{"compound": "InAl2PSb2", "space_group": "Cm", "method": "SevenNet-0 (machine-learned potential)", "unit cell volume (Z = 2) [Å³]": 342.8}
{"compound": "α-Sn", "space_group": "Fd-3m", "method": "r²SCAN", "volume of the unit cell (8 atoms) [Å³]": 283.3, "volume per atom [Å³]": 35.42}
{"compound": "CaSn2Te3", "space_group": "P-3m1", "method": "MACE-MPA-0 (machine-learned potential)", "conventional cell volume (6 atoms) [Å³]": 199.5, "volume per atom [Å³]": 33.26}
{"compound": "trigonal Lu2O2Te", "space_group": "P-3m1", "method": "r²SCAN", "unit-cell volume [Å³]": 89.17, "number of formula units Z": 1, "volume per atom [Å³]": 17.83}
{"compound": "cubic Ti3ScCN3", "space_group": "Pm-3m", "method": "r²SCAN", "conventional cell volume [Å³]": 80.32, "number of atoms in the cell": 8}
{"compound": "β-ZrSi", "method": "GGA-PBEsol", "unit cell volume (Z = 4) [Å³]": 138.1}
{"compound": "hexagonal ScSe", "space_group": "P63/mmc", "method": "PET-OMat-S (machine-learned potential)", "volume of the conventional unit cell [Å³]": 84.22, "number of formula units Z": 2, "volume per atom [Å³]": 21.05}
{"compound": "Co4HfTaSi4", "space_group": "Cmmm", "method": "r²SCAN", "cell volume V (20 atoms) [Å³]": 254.9, "volume per atom [Å³]": 12.74}
{"compound": "monazite-type CaSeO4", "space_group": "P21/c", "method": "r²SCAN", "unit cell volume (Z = 4) [Å³]": 314.4}
{"compound": "monoclinic AuCuSb4", "space_group": "P21/c", "method": "r²SCAN", "unit cell volume [Å³]": 286.0, "number of formula units Z": 2}
{"compound": "rhombohedral TbNaO2", "space_group": "R-3m", "method": "MACE-MPA-0 (machine-learned potential)", "unit cell volume (hexagonal axes) [Å³]": 173.3, "number of formula units Z": 3}
{"compound": "cubic SnCd30Se24S8", "space_group": "P-43m", "method": "r2SCAN+rVV10", "unit cell volume [Å³]": 1748, "number of formula units Z": 1}
{"compound": "monoclinic ordered Si0.1Ge0.9", "space_group": "Cm", "method": "GGA-PBEsol", "unit cell volume [Å³]": 450.1, "number of atoms in the cell": 20}
{"compound": "cubic CuLi2Ge", "space_group": "F-43m", "method": "AM05", "unit cell volume (Z = 4) [Å³]": 206.3}
{"compound": "tetragonal EuSrSi4", "space_group": "I-4m2", "method": "GGA-PBEsol", "cell volume (12 atoms) [Å³]": 250.3}
{"compound": "monoclinic Zn2SSe", "space_group": "Cm", "method": "Stillinger-Weber (force field)", "cell volume [Å³]": 341.1, "number of formula units Z": 4}
{"compound": "orthorhombic Ni3CuAg6Ru6", "space_group": "Fmm2", "method": "GGA-PBEsol", "cell volume [Å³]": 890.4, "number of atoms in the cell": 64}
{"compound": "monoclinic C10H16O2", "space_group": "P21", "method": "r2SCAN+rVV10", "unit-cell volume [Å³]": 429.5, "number of atoms in the cell": 56}
{"compound": "SiGe", "space_group": "Pm", "method": "MACE-MPA-0 (machine-learned potential)", "conventional cell volume [Å³]": 173.6, "number of formula units Z": 4, "volume per atom [Å³]": 21.70}
{"compound": "Nb4GeC2P", "space_group": "P-6m2", "method": "r²SCAN", "unit cell volume (Z = 1) [Å³]": 112.1}
{"compound": "orthorhombic Ru2Cu2O5", "space_group": "Pmmn", "method": "r²SCAN", "unit cell volume (Z = 2) [Å³]": 226.3}
{"compound": "tetragonal HgAuCuSiSe4", "space_group": "I-4", "method": "r²SCAN", "unit cell volume [Å³]": 382.6, "number of formula units Z": 2}
{"compound": "HfTiZr4Ga4", "space_group": "P4/m", "method": "r²SCAN", "cell volume (10 atoms) [Å³]": 193.8}
{"compound": "triclinic C7H6N4S", "space_group": "P-1", "method": "r2SCAN+rVV10", "volume of the conventional unit cell [Å³]": 377.5, "number of atoms in the cell": 36, "volume per atom [Å³]": 10.49}
{"compound": "tetragonal Pt7Fe2Mn5", "space_group": "P4/mmm", "method": "r²SCAN", "remark": "not the ground state", "cell volume [Å³]": 207.7, "number of atoms in the cell": 14}
{"compound": "monoclinic Al3Ni3PtCo", "space_group": "Pm", "method": "GGA-PBEsol", "unit cell volume (8 atoms) [Å³]": 94.95}
{"compound": "monoclinic Ni3MnTb4Si4", "space_group": "Pm", "method": "r²SCAN", "unit-cell volume [Å³]": 210.2, "number of atoms in the cell": 12, "volume per atom [Å³]": 17.52}
{"compound": "monoclinic Sn3Zn3As2P4", "space_group": "Cm", "method": "r²SCAN", "unit-cell volume (Z = 2) [Å³]": 563.8}
{"compound": "orthorhombic Cu2Nb", "space_group": "Immm", "method": "r²SCAN", "cell volume V (Z = 2) [Å³]": 82.43}
{"compound": "HgGaF4", "space_group": "P-1", "method": "rVV10", "unit cell volume (Z = 2) [Å³]": 176.5}
{"compound": "AlHf2C MAX phase", "method": "r²SCAN", "volume of the unit cell [Å³]": 132.3, "number of atoms in the cell": 8}
{"compound": "Y2NbB4N", "space_group": "P63/mmc", "method": "r²SCAN", "unit cell volume [Å³]": 182.6, "number of atoms in the cell": 16, "volume per atom [Å³]": 11.41}